Simulation summary

| compound | space group | case | theory | remark | result |
|---|---|---|---|---|---|
| ordered Mg₀.₈Cd₀.₂S | I4̄m2 | S self-interstitial (Sᵢ), in the growth that favours it most | r2SCAN with HSE06 band edges | - | formation energy at the VBM for charge state +3 1.10 eV; formation energy at the VBM for charge state +2 0.66 eV; formation energy at the VBM for charge state +1 0.84 eV; formation energy at the VBM for charge state 0 1.56 eV; formation energy at the VBM for charge state -1 5.47 eV; formation energy at the VBM for charge state -2 8.34 eV |
| Cs(NH₃)NH₂ | Pnma | H self-interstitial (Hᵢ), in equilibrium with the phases into which the crystal would decompose | r2SCAN with HSE06 band edges | - | formation energy at the VBM for charge state +1 -2.07 eV; formation energy at the VBM for charge state 0 1.55 eV; formation energy at the VBM for charge state -1 4.20 eV |
| In₆TeO₁₂ | R3̄ | Te antisite on the In site (TeIn), in the growth that favours it most | r2SCAN with HSE06 band edges | further charges may be stable | formation energy at the VBM for charge state +3 -5.61 eV; formation energy at the VBM for charge state +2 -3.68 eV; formation energy at the VBM for charge state +1 -1.91 eV |
| ordered Cd₀.₅Zn₀.₅Te | Cm | interstitial H atom (Hᵢ), in the growth that favours it most | r2SCAN+rVV10 with HSE06 band edges | - | formation energy at the VBM for charge state +1 1.26 eV; formation energy at the VBM for charge state -1 2.92 eV |
| lanthanum dititanate | P2₁ | Ho at the La position (HoLa), site 2a at 0.28 0.1 0.61, in the growth that favours it most | r2SCAN with HSE06 band edges | further charges may be stable | formation energy at the VBM for charge state 0 0.30 eV; formation energy at the VBM for charge state -2 9.49 eV |
| BaLa₂In₂O₇ | P4₂/mnm | Pr at the La position (PrLa), in the growth that favours it most | r2SCAN with HSE06 band edges | - | formation energy at the VBM for charge state 0 -0.03 eV |
| K₄ZnAs₂ | R3̄m | Ba at the K position (BaK), site 6c at 0 0 0.21, in the growth that favours it most | r2SCAN+rVV10 with HSE06 band edges | - | formation energy at the VBM for charge state +1 -0.73 eV; formation energy at the VBM for charge state 0 0.64 eV |
| HgCd₂S₃ | Cmc2₁ | S vacancy (VS), site 4a at 0 0.17 0.62, in the growth that favours it most | r2SCAN+rVV10 with HSE06 band edges | further charges may be stable | formation energy at the VBM for charge state +2 -0.09 eV; formation energy at the VBM for charge state 0 1.32 eV |
| Ag₂MgSiTe₄ | I4̄2m | Al at the Si position (AlSi), in the growth that favours it most | r2SCAN+rVV10 with HSE06 band edges | - | formation energy at the VBM for charge state 0 0.60 eV; formation energy at the VBM for charge state -1 0.72 eV |
| Mg₂ZnSeS₂ | Cmc2₁ | S antisite on the Se site (SSe), in the growth that favours it most | r2SCAN with HSE06 band edges | - | formation energy at the VBM for charge state 0 -0.03 eV |
| Na₂Ba₂UO₂S₄ | P1̄ | K at the Ba position (KBa), in the growth that favours it most | r2SCAN with HSE06 band edges | further charges may be stable | formation energy at the VBM for charge state 0 0.75 eV; formation energy at the VBM for charge state -1 1.47 eV |
| C14H8Cu2N6O | C2/c | Cu vacancy, in equilibrium with the phases into which the crystal would decompose | r2SCAN+rVV10 with HSE06 band edges | further charges may be stable | formation energy at the VBM for charge state -1 3.41 eV |
| In3AlP4 | P-43m | interstitial P, in the growth that favours it most | r2SCAN with HSE06 band edges | - | formation energy at the VBM for charge state +5 2.62 eV; formation energy at the VBM for charge state +4 2.44 eV; formation energy at the VBM for charge state +3 1.68 eV; formation energy at the VBM for charge state +2 2.03 eV; formation energy at the VBM for charge state +1 1.84 eV; formation energy at the VBM for charge state 0 2.93 eV |
| molybdic anhydride-II | - | O self-interstitial (Oᵢ), in equilibrium with the phases into which the crystal would decompose | r2SCAN+rVV10 with HSE06 band edges | - | formation energy at the VBM for charge state +2 0.43 eV; formation energy at the VBM for charge state +1 0.42 eV; formation energy at the VBM for charge state 0 2.17 eV; formation energy at the VBM for charge state -1 5.68 eV; formation energy at the VBM for charge state -2 7.87 eV |
| BaCa₅Te₆ | C2/m | Ba vacancy (VBa), in the growth that favours it most | r2SCAN+rVV10 with HSE06 band edges | - | formation energy at the VBM for charge state +2 1.46 eV; formation energy at the VBM for charge state -1 2.37 eV; formation energy at the VBM for charge state -2 2.86 eV |
| CaZn₃O₄ | Cm | Zn self-interstitial (Znᵢ), in the growth that favours it most | r2SCAN with HSE06 band edges | further charges may be stable | formation energy at the VBM for charge state +2 -3.52 eV; formation energy at the VBM for charge state 0 2.31 eV |
| BeZnGe₂As₄ | I4̄2m | Be vacancy (VBe), in the growth that favours it most | r2SCAN with HSE06 band edges | further charges may be stable | formation energy at the VBM for charge state 0 1.80 eV; formation energy at the VBM for charge state -1 1.96 eV |
| filled skutterudite CeFe₄P₁₂ | Im3̄ | S at the P position (SP), in the growth that favours it most | r2SCAN with HSE06 band edges | further charges may be stable | formation energy at the VBM for charge state +1 0.60 eV |
| AgCuZnSnSe₄ | I4̄ | Sb at the Sn position (SbSn), in the growth that favours it most | r2SCAN+rVV10 with HSE06 band edges | - | formation energy at the VBM for charge state +1 0.30 eV; formation energy at the VBM for charge state 0 0.77 eV; formation energy at the VBM for charge state -1 1.61 eV |
| tetrabasic lead sulfate (Pb₅O₄(SO₄)) | - | Sr at the Pb position (SrPb), site 4e at 0.14 0.59 0.38, in the growth that favours it most | r2SCAN with HSE06 band edges | - | formation energy at the VBM for charge state 0 1.03 eV |
| ordered Hf₀.₅Ti₀.₅O₂ | I4₁/a | interstitial H atom (Hᵢ), in the growth that favours it most | r2SCAN with HSE06 band edges | - | formation energy at the VBM for charge state +1 -1.91 eV; formation energy at the VBM for charge state 0 1.97 eV; formation energy at the VBM for charge state -1 6.19 eV |
| In6Se7 | P21/m | I on Se's site, site 2e at 0.16 0.25 0.49, in the growth that favours it most | r2SCAN+rVV10 with HSE06 band edges | further charges may be stable | formation energy at the VBM for charge state +1 0.67 eV; formation energy at the VBM for charge state 0 0.97 eV |
| InAsSe₃ | C2/m | Sn at the In position (SnIn), in the growth that favours it most | r2SCAN+rVV10 with HSE06 band edges | - | formation energy at the VBM for charge state +1 -0.27 eV; formation energy at the VBM for charge state -1 1.27 eV |
| hexagonal InGaO₃ | - | Mg at the In position (MgIn), in the growth that favours it most | r2SCAN with HSE06 band edges | - | formation energy at the VBM for charge state +2 1.52 eV; formation energy at the VBM for charge state 0 2.27 eV; formation energy at the VBM for charge state -1 3.22 eV |
| CaZn(CO3)2 | R-3 | interstitial Zn, in the growth that favours it most | r2SCAN with HSE06 band edges | further charges may be stable | formation energy at the VBM for charge state +2 -2.39 eV; formation energy at the VBM for charge state 0 4.94 eV |
| ordered ZnSe₀.₂S₀.₈ | I4̄m2 | Mn at the Zn position (MnZn), site 4e at 0 0 0.2, in the growth that favours it most | r2SCAN with HSE06 band edges | further charges may be stable | formation energy at the VBM for charge state -1 3.84 eV |
| V2O5 | Cc | F on O's site, site 4a at 0.39 0.24 0.61, in the growth that favours it most | r2SCAN with HSE06 band edges | further charges may be stable | formation energy at the VBM for charge state +1 -2.08 eV |
| calcium ferrite-type strontium indium oxide | - | interstitial H atom (Hᵢ), in the growth that favours it most | r2SCAN with HSE06 band edges | - | formation energy at the VBM for charge state +1 -1.83 eV; formation energy at the VBM for charge state 0 1.61 eV |
| Zr₂ON₂ | P1 | C at the O position (CO), site 1a at 0.29 0.3 0.82, in the growth that favours it most | r2SCAN with HSE06 band edges | further charges may be stable | formation energy at the VBM for charge state -2 6.67 eV |
| Ba₂Mg(BO₃)₂ | R3̄m | K at the Ba position (KBa), in the growth that favours it most | r2SCAN with HSE06 band edges | further charges may be stable | formation energy at the VBM for charge state 0 1.05 eV; formation energy at the VBM for charge state -1 1.99 eV |
| Dy3CuGeSe7 | P63 | Ni on Cu's site, in the growth that favours it most | r2SCAN with HSE06 band edges | - | formation energy at the VBM for charge state +3 0.23 eV; formation energy at the VBM for charge state +2 0.03 eV; formation energy at the VBM for charge state +1 -0.03 eV; formation energy at the VBM for charge state 0 0.93 eV; formation energy at the VBM for charge state -1 2.34 eV |
| silicon oxide phosphate | R3̄ | Cl at the O position (ClO), site 18f at 0.06 0.21 0.96, in the growth that favours it most | r2SCAN with HSE06 band edges | further charges may be stable | formation energy at the VBM for charge state +1 -1.54 eV; formation energy at the VBM for charge state 0 3.67 eV; formation energy at the VBM for charge state -1 7.17 eV |